According to r2SCAN meta-GGA, AuAg (space group P-6m2) has an entropy at 298.15 K of 93.42 J/(mol K).
According to r2SCAN meta-GGA, Cr5Si3B (space group P63/mcm) has an energy above hull of 35 meV/atom, a cohesive energy of 4.42 eV/atom, a states at Fermi level of 0.58 per eV per atom, an unenhanced Sommerfeld coefficient of 12.33 mJ/(mol K²) and a density of 5.93 g/cm³.
At the r2SCAN meta-GGA level, Bi2FeSbO8 (space group Cmmm) shows an energy above hull of 137 meV/atom, a cohesive energy of 4.13 eV/atom, a states at Fermi level of 0.21 per eV per atom, an unenhanced Sommerfeld coefficient of 5.9 mJ/(mol K²), a density of 7.63 g/cm³ and a formation energy with spin-orbit coupling of -1.164 eV/atom.
At the r2SCAN meta-GGA level, WCoNi4 (space group C2/m) shows an energy above hull of 60 meV/atom, a cohesive energy of 5.21 eV/atom, a states at Fermi level of 0.61 per eV per atom, an unenhanced Sommerfeld coefficient of 8.64 mJ/(mol K²), a density of 11.67 g/cm³ and a formation energy with spin-orbit coupling of 0.011 eV/atom.
According to r2SCAN meta-GGA, LaGa2Al (space group C2/m) has an energy above hull of 0.0 meV/atom, a cohesive energy of 3.97 eV/atom, a states at Fermi level of 0.16 per eV per atom, an unenhanced Sommerfeld coefficient of 1.52 mJ/(mol K²) and a density of 5.83 g/cm³.
At the r2SCAN meta-GGA level, Ca2TeF2 (space group I4/mmm) shows an isochoric heat capacity (50 K) of 29.5 J/(mol K), an isochoric heat capacity (100 K) of 68.0 J/(mol K), an isochoric heat capacity (200 K) of 103.5 J/(mol K), an isochoric heat capacity (298 K) of 114.0 J/(mol K), an isochoric heat capacity (600 K) of 122.0 J/(mol K) and an isochoric heat capacity (1000 K) of 123.5 J/(mol K).
According to r2SCAN meta-GGA, SrZnIn (space group Pnma) has an energy above hull of 4 meV/atom, a cohesive energy of 2.34 eV/atom, a states at Fermi level of 0.56 per eV per atom, an unenhanced Sommerfeld coefficient of 3.96 mJ/(mol K²) and a density of 5.59 g/cm³.
At the r2SCAN meta-GGA level, LaRh6GeSi3 (space group P-6m2) shows an energy above hull of 42 meV/atom, a cohesive energy of 5.88 eV/atom, a states at Fermi level of 0.32 per eV per atom, an unenhanced Sommerfeld coefficient of 8.4 mJ/(mol K²) and a density of 9.17 g/cm³.
According to r2SCAN meta-GGA, Au5Zn8 in which palladium replaces 2 of 10 gold atoms has a volume change on forming from the elements of -1.11 %, a heat of formation of -0.2485 eV/atom and an energy above competing phases of 0.0119 eV/atom.
At the PBEsol+DMFT level, VTaC2 (space group C2/m) shows an electronic heat capacity coefficient γ of 5.100 mJ/(mol K²).
At the r2SCAN meta-GGA level, YCu3Ga2 (space group P63/mmc) shows an energy above hull of 51 meV/atom, a cohesive energy of 3.95 eV/atom, a states at Fermi level of 0.39 per eV per atom, an unenhanced Sommerfeld coefficient of 5.58 mJ/(mol K²) and a density of 7.24 g/cm³.
According to PBEsol+DMFT, ordered Zr1.5Ti0.5TaGe2 (space group Amm2) has an electronic heat capacity coefficient γ of 5.165 mJ/(mol K²).
According to r2SCAN meta-GGA, La3Pd4In2 (space group C2/m) has an energy above hull of 53 meV/atom, a cohesive energy of 4.49 eV/atom, a states at Fermi level of 0.63 per eV per atom, an unenhanced Sommerfeld coefficient of 13.41 mJ/(mol K²) and a density of 8.29 g/cm³.
According to r2SCAN meta-GGA, ScAgSn (space group P-62m) has an energy above hull of 8 meV/atom, a cohesive energy of 3.88 eV/atom, a states at Fermi level of 0.18 per eV per atom, an unenhanced Sommerfeld coefficient of 1.29 mJ/(mol K²), a density of 7.05 g/cm³ and a formation energy with spin-orbit coupling of -0.493 eV/atom.
At the PBEsol+DMFT level, CaLaRu2Sn2 (space group P4mm) shows an electronic heat capacity coefficient γ of 9.438 mJ/(mol K²).
According to PBEsol+DMFT, RuPd2Au6 (space group Immm) has an electronic heat capacity coefficient γ of 46.359 mJ/(mol K²).